First-principles data

We ran r²SCAN+rVV10 on CoInIrS4 (cobalt indium iridium sulfide) (P4_122, no. 91) and found that its unit-cell volume is 526.4 Å³ and its number of formula units Z is 4.
When FeSi2 (iron silicide) (Cmce, no. 64) is calculated with PBE+D3, the unit-cell volume is 580.8 Å³ and the number of formula units Z is 16.
When ordered InAs0.25Sb0.75 (Amm2, no. 38) is calculated with MACE-MPA-0 (machine-learned potential), the unit-cell volume is 552.5 Å³ and the number of atoms in the cell is 16.
We ran optB88-vdW on ZrSnO4 (zirconium tin oxide) (Cmmm, no. 65) and found that its unit-cell volume (Z = 2) is 153.5 Å³.
When BeHg3S4 (beryllium mercury sulfide) (P-43m, no. 215) is calculated with DFT (PBEsol), the unit-cell volume is 176.5 Å³ and the number of atoms in the cell is 8.
When intermetallic Mg3CoRh2Sn3 (P-62m, no. 189) is calculated with r2SCAN meta-GGA, the unit-cell volume is 157.2 Å³, the number of atoms in the cell is 9 and the volume per atom is 17.47 Å³.
When Ba2Cd(PO4)2 (R-3m) is calculated with r2SCAN meta-GGA, the unit-cell volume (hexagonal axes) is 531.2 Å³, the number of atoms in the cell is 39 and the volume per atom is 13.62 Å³.
When CsKPtF6 (P-31c) is calculated with r2SCAN meta-GGA, the unit-cell volume (Z = 2) is 399.6 Å³.
We ran DFT (PBE) on CsMoF3 (cesium molybdenum fluoride) (Pm-3m, no. 221) and found that its unit-cell volume (Z = 1) is 84.08 Å³.
When Bi2OSeCl2 (P-4m2, no. 115) is calculated with DFT (PBEsol), the unit-cell volume (6 atoms) is 135.0 Å³.
When GeWO5 (I4mm) is calculated with DFT (PBEsol), the unit-cell volume (Z = 2) is 226.5 Å³.
We ran r2SCAN meta-GGA on HfZr6RuN8 (P2/m) and found that its unit-cell volume is 187.7 Å³, its number of formula units Z is 1 and its volume per atom is 11.73 Å³.
We ran r2SCAN meta-GGA on NiPdZn2 (Fm-3m) and found that its unit-cell volume is 205.3 Å³ and its number of formula units Z is 4.
When Zn2SiGeSe6 (R3) is calculated with r²SCAN+D3(BJ), the unit-cell volume (hexagonal axes, 30 atoms) is 655.4 Å³ and the volume per atom is 21.85 Å³.
When Cu2InGaSe4 (copper indium gallium selenide) (I-4, no. 82) is calculated with PET-OMAD-S (machine-learned potential), the unit-cell volume is 384.2 Å³ and the number of formula units Z is 2.
We ran DFT (PBE) on In3AlN4 (indium aluminum nitride) (Pmc2_1, no. 26) and found that its unit-cell volume is 231.4 Å³ and its number of formula units Z is 2.
When CrTi2HfN4 (chromium titanium hafnium nitride) (Cmmm, no. 65) is calculated with DFT (PBEsol), the unit-cell volume is 153.0 Å³, the number of atoms in the cell is 16 and the volume per atom is 9.560 Å³.
We ran PBE+D3(BJ) on GaAlP2 (P3m1) and found that its unit-cell volume (4 atoms) is 81.35 Å³ and its volume per atom is 20.34 Å³.
When Ce8Sb2S15 (I41cd) is calculated with DFT-LDA, the unit-cell volume is 4442 Å³ and the number of formula units Z is 8.
We ran DFT (PBEsol) on Ni3Si5Bi (P3m1, no. 156) and found that its unit-cell volume is 135.6 Å³, its number of atoms in the cell is 9 and its volume per atom is 15.07 Å³.
We ran MACE-MPA-0 (machine-learned potential) on In3GaAs3Sb (Amm2, no. 38) and found that its unit-cell volume is 479.0 Å³ and its number of formula units Z is 2.
We ran r2SCAN meta-GGA on CdSe (R3m) and found that its unit-cell volume (hexagonal axes, 36 atoms) is 1039 Å³.
We ran r2SCAN meta-GGA on ZrSi3C2Ge2 (P-4m2, no. 115) and found that its unit-cell volume (8 atoms) is 122.0 Å³ and its volume per atom is 15.25 Å³.
When Ca2Ta2VO8 (calcium tantalum vanadium oxide) (C2/c, no. 15) is calculated with r²SCAN+U, the unit-cell volume is 640.1 Å³ and the number of formula units Z is 4.
When Ga3SeP2 (Immm, no. 71) is calculated with DFT (PBEsol), the unit-cell volume (Z = 2) is 209.3 Å³.
We ran r²SCAN+rVV10 on KLiHgSe2 (potassium lithium mercury selenide) (C2/m, no. 12) and found that its unit-cell volume is 545.2 Å³, its number of formula units Z is 4 and its volume per atom is 27.26 Å³.
When Al4Ga3N5As2 (R3m, no. 160) is calculated with DFT (PBEsol), the unit-cell volume (hexagonal axes) is 562.6 Å³, the number of atoms in the cell is 42 and the volume per atom is 13.40 Å³.
We ran r2SCAN meta-GGA on CuVF4 (copper vanadium fluoride) (P2_1/c, no. 14) and found that its unit-cell volume (12 atoms) is 136.7 Å³ and its volume per atom is 11.39 Å³.
We ran mBEEF on BaCd3O4 (barium cadmium oxide) (Cmmm, no. 65) and found that its unit-cell volume is 243.4 Å³, its number of atoms in the cell is 16 and its volume per atom is 15.21 Å³.
When Ag2CrO4 (silver chromium oxide) (Fddd, no. 70) is calculated with DFT (PBE), the unit-cell volume is 839.4 Å³, the number of formula units Z is 8 and the volume per atom is 14.99 Å³.
When intermetallic Zn5Ag (P4/mmm, no. 123) is calculated with optPBE-vdW, the unit-cell volume is 95.25 Å³ and the number of formula units Z is 1.
When CSc2 (P-3m1, no. 164) is calculated with r2SCAN meta-GGA, the unit-cell volume is 54.37 Å³, the number of formula units Z is 1 and the volume per atom is 18.12 Å³.